Computed values

intermetallic Co3Ir2 [R-3m] by DFT-r2SCAN → unit cell volume (hexagonal axes, 15 atoms) 188.6 Å³
intermetallic TaNb [Fd-3m] by TM → unit cell volume 285.8 Å³, number of formula units Z 8
Co2NiAl [R3m] by DFT-PBEsol → unit cell volume (hexagonal axes) 267.7 Å³, number of formula units Z 6
terbium titanium oxide (TbTiO3) [Pnma] by DFT-r2SCAN → unit cell volume 231.4 Å³, number of formula units Z 4, volume per atom 11.57 Å³